Compound	Symmetry	Method	Result
strontium indium germanide Sr₂In₃Ge₂	C2/m	r²SCAN	EFG tensor eigenvalue Vzz for Sr 1.35 ×10²¹ V/m²; strontium electric field gradient (EFG) asymmetry parameter 0.66; Sr quadrupolar coupling constant CQ (absolute value) 9.93 MHz; highest zero-field quadrupole resonance frequency of the Sr nuclei 1.60 MHz; EFG tensor eigenvalue Vzz for Ge 6.43 ×10²¹ V/m²; germanium electric field gradient (EFG) asymmetry parameter 0.76
TaNbCSe₂	P3m1	r²SCAN+rVV10	EFG tensor eigenvalue Vzz for Ta -6.74 ×10²¹ V/m²; tantalum electric field gradient (EFG) asymmetry parameter 0.00; Ta quadrupolar coupling constant CQ (absolute value) 516 MHz; highest zero-field quadrupole resonance frequency of the Ta nuclei 111 MHz; EFG tensor eigenvalue Vzz for Nb -2.77 ×10²¹ V/m²; niobium electric field gradient (EFG) asymmetry parameter 0.00
RhTe2S6	C2/m	r²SCAN+rVV10	EFG tensor eigenvalue Vzz for Rh 1.49 ×10²¹ V/m²; rhodium electric field gradient (EFG) asymmetry parameter 0.34; EFG tensor eigenvalue Vzz for Te -15.7 ×10²¹ V/m²; tellurium electric field gradient (EFG) asymmetry parameter 0.40
Ni-Rh-Zn-Ga compound NiRh₄ZnGa₂	P4/mmm	r²SCAN	EFG tensor eigenvalue Vzz for Zn -0.10 ×10²¹ V/m²; zinc electric field gradient (EFG) asymmetry parameter 0.00; Zn quadrupolar coupling constant CQ (absolute value) 0.287 MHz; highest zero-field quadrupole resonance frequency of the Zn nuclei 0.086 MHz
magnesium nickel ruthenium germanide Mg₂NiRuGe₂	Ibam	r²SCAN	EFG tensor eigenvalue Vzz for Ge -4.79 ×10²¹ V/m²; germanium electric field gradient (EFG) asymmetry parameter 0.55; Ge quadrupolar coupling constant CQ (absolute value) 22.7 MHz; highest zero-field quadrupole resonance frequency of the Ge nuclei 3.69 MHz
LaHfO₂N	I2₁2₁2₁	r²SCAN	EFG tensor eigenvalue Vzz for La 12.7 ×10²¹ V/m²; lanthanum electric field gradient (EFG) asymmetry parameter 0.92; La quadrupolar coupling constant CQ (absolute value) 63.1 MHz; highest zero-field quadrupole resonance frequency of the La nuclei 12.3 MHz; EFG tensor eigenvalue Vzz for Hf -12.8 ×10²¹ V/m²; hafnium electric field gradient (EFG) asymmetry parameter 0.76
C10H16Ag2Br4N4	P21/c	r²SCAN+rVV10	EFG tensor eigenvalue Vzz for Ag -3.14 ×10²¹ V/m²; silver electric field gradient (EFG) asymmetry parameter 0.41
barium silver fluoride Ba₂Ag₂F₇	C2/m	r²SCAN	EFG tensor eigenvalue Vzz for Ag -3.19 ×10²¹ V/m²; silver electric field gradient (EFG) asymmetry parameter 0.17; EFG tensor eigenvalue Vzz for Ba 7.13 ×10²¹ V/m²; barium electric field gradient (EFG) asymmetry parameter 0.72; Ba quadrupolar coupling constant CQ (absolute value) 40.7 MHz; highest zero-field quadrupole resonance frequency of the Ba nuclei 22.0 MHz
IrAsS₄	C2/m	r²SCAN+rVV10	EFG tensor eigenvalue Vzz for As -8.21 ×10²¹ V/m²; arsenic electric field gradient (EFG) asymmetry parameter 0.38; As quadrupolar coupling constant CQ (absolute value) 61.7 MHz; highest zero-field quadrupole resonance frequency of the As nuclei 31.6 MHz
Sr-Pd-In-Sn compound SrPdIn₂Sn	I4mm	r²SCAN	EFG tensor eigenvalue Vzz for Sr 3.95 ×10²¹ V/m²; strontium electric field gradient (EFG) asymmetry parameter 0.00; Sr quadrupolar coupling constant CQ (absolute value) 29.1 MHz; highest zero-field quadrupole resonance frequency of the Sr nuclei 4.86 MHz; EFG tensor eigenvalue Vzz for Pd -3.54 ×10²¹ V/m²; palladium electric field gradient (EFG) asymmetry parameter 0.00
Ba-Rh-Ir-Cu compound BaRhIrCu	R3m	r²SCAN	EFG tensor eigenvalue Vzz for Cu 5.21 ×10²¹ V/m²; copper electric field gradient (EFG) asymmetry parameter 0.00; Cu quadrupolar coupling constant CQ (absolute value) 27.7 MHz; highest zero-field quadrupole resonance frequency of the Cu nuclei 13.9 MHz
ScCuP2	Fmm2	r²SCAN	EFG tensor eigenvalue Vzz for Sc 1.77 ×10²¹ V/m²; scandium electric field gradient (EFG) asymmetry parameter 0.09; Sc quadrupolar coupling constant CQ (absolute value) 9.42 MHz; highest zero-field quadrupole resonance frequency of the Sc nuclei 2.02 MHz; EFG tensor eigenvalue Vzz for Cu 0.93 ×10²¹ V/m²; copper electric field gradient (EFG) asymmetry parameter 0.07